r2SCAN run on Sr2PdIn7 in P-4m2 finished: density of states at the Fermi energy = 0.36 per eV per atom
r2SCAN run on Mg12ZnIn3 in P4/mmm finished: density of states at the Fermi energy = 0.35 per eV per atom
r2SCAN run on Ni5Te4 in I4/m finished: density of states at the Fermi energy = 0.71 per eV per atom
r2SCAN run on Ti6CS2 in C2/m finished: density of states at the Fermi energy = 0.62 per eV per atom
r2SCAN run on V3CrAl in C2/m finished: density of states at the Fermi energy = 1.00 per eV per atom
r2SCAN run on BaIrIn3 in I4mm finished: density of states at the Fermi energy = 0.63 per eV per atom
r2SCAN run on Zr2NiGe in P21/m finished: density of states at the Fermi energy = 0.79 per eV per atom
r2SCAN+rVV10 run on CaPdBi in F-43m finished: density of states at the Fermi energy = 0.71 per eV per atom